Task: estimate the Boltzmann equation in PET-MAD, on a structure that the potential relaxed and DFT didn't result for rhombohedral Cu3LiGe2O6 (R-3c, No. 167) (temperature: 300).
Answer: MLIP-BTE fraction of phonon thermal conductivity arising from intermode tunneling at 300 K 3.00 %, fraction of the scattering of heat-carrying phonons arising from four-phonon (4ph) processes at 300 K in a Boltzmann transport calculation with a machine learning interatomic potential (MLIP) 9.9 %, phonon MFP at 50% of cumulative κ_L at 300 K from the Boltzmann transport equation with an MLIP 73.1 nm, κ_ph(300 K) along a from Boltzmann transport with a machine-learned force field 13.46 W/(m K) and MLIP-based phonon thermal conductivity in the b direction at 300 K from Boltzmann transport theory 13.46 W/(m K)

Q: What does Boltzmann equation in PET-MAD, on a structure that the potential relaxed and DFT didn't give for orthorhombic LiGe2N3 (Cmc2_1, No. 36) (temperature: 300)?
A: The MLIP-BTE fraction of phonon thermal conductivity arising from intermode tunneling at 300 K is 0.47 %, the fraction of the scattering of heat-carrying phonons arising from four-phonon (4ph) processes at 300 K in a Boltzmann transport calculation with a machine learning interatomic potential (MLIP) is 2.8 %, the phonon MFP at 50% of cumulative κ_L at 300 K from the Boltzmann transport equation with an MLIP is 205.1 nm, the κ_ph(300 K) along a from Boltzmann transport with a machine-learned force field is 39.93 W/(m K), the MLIP-based phonon thermal conductivity in the b direction at 300 K from Boltzmann transport theory is 53.23 W/(m K) and the phonon thermal conductivity along the c axis at 300 K from the BTE with an ML potential is 59.70 W/(m K).

Task: estimate the Boltzmann equation in PET-MAD, on a structure that the potential relaxed and DFT didn't result for orthorhombic CdSr2Sb2 (Cmc2_1, No. 36) (temperature: 300).
Answer: MLIP-BTE fraction of phonon thermal conductivity arising from intermode tunneling at 300 K 15.17 %, fraction of the scattering of heat-carrying phonons arising from four-phonon (4ph) processes at 300 K in a Boltzmann transport calculation with a machine learning interatomic potential (MLIP) 6.8 %, phonon MFP at 50% of cumulative κ_L at 300 K from the Boltzmann transport equation with an MLIP 12.6 nm, κ_ph(300 K) along a from Boltzmann transport with a machine-learned force field 1.37 W/(m K), MLIP-based phonon thermal conductivity in the b direction at 300 K from Boltzmann transport theory 0.74 W/(m K) and phonon thermal conductivity along the c axis at 300 K from the BTE with an ML potential 0.93 W/(m K)

Q: What does Boltzmann equation in PET-MAD, on a structure that the potential relaxed and DFT didn't give for orthorhombic Be3ZnMgS5 (Imm2, No. 44) (temperature: 300, grain: 20)?
A: The MLIP-BTE fraction of phonon thermal conductivity arising from intermode tunneling at 300 K is 0.56 %, the fraction of the scattering of heat-carrying phonons arising from four-phonon (4ph) processes at 300 K in a Boltzmann transport calculation with a machine learning interatomic potential (MLIP) is 5.6 %, the phonon MFP at 50% of cumulative κ_L at 300 K from the Boltzmann transport equation with an MLIP is 61.6 nm, the κ_ph(300 K) along a from Boltzmann transport with a machine-learned force field is 27.42 W/(m K), the MLIP-based phonon thermal conductivity in the b direction at 300 K from Boltzmann transport theory is 28.04 W/(m K) and the phonon thermal conductivity along the c axis at 300 K from the BTE with an ML potential is 11.90 W/(m K).